First-principles data

With DFT-r2SCAN, we obtain for AlGeO(BO3) [Pnma] a unit cell volume (Z = 4) of 306.0 Å³. With PET-OMAD-S (machine-learned potential), we obtain for rhombohedral K4SSe [R-3m] a unit cell volume (hexagonal axes, 18 atoms) of 626.3 Å³.